Computed values

* monoclinic Cu(ClO4)2·8H2O (P21/c): r2SCAN+rVV10 nearest neighbours (H–O) 0.97 Å, nearest neighbours (Cl–O) 1.43 Å, nearest neighbours (Cu–O) 1.94 Å
* rhombohedral SrScIn4O8 (R3m): r2SCAN meta-GGA nearest neighbours (Sc–O) 2.07 Å, nearest neighbours (In–O) 2.17 Å, nearest neighbours (Sr–O) 2.33 Å
* Cs2TlUCl6 (Pmmn): r2SCAN+U nearest neighbours (U–Cl) 2.74 Å, nearest neighbours (Tl–Cl) 3.11 Å, nearest neighbours (Cs–Cl) 3.52 Å
* orthorhombic WCo2Rh (Cmcm): r2SCAN meta-GGA nearest neighbours (W–Co) 2.52 Å, nearest neighbours (Co–Rh) 2.55 Å
* triclinic C12H12CdI2N6 (P-1): r2SCAN+rVV10 nearest neighbours (C–H) 1.08 Å, nearest neighbours (C–N) 1.30 Å, nearest neighbours (Cd–N) 2.43 Å, nearest neighbours (Cd–I) 2.89 Å